Calculated properties

Formula, Symmetry, Method, Unit cell volume [Å³], Number of formula units Z
MgGeN2, P3m1, PET-OMAD-S (machine-learned potential), 47.94, 1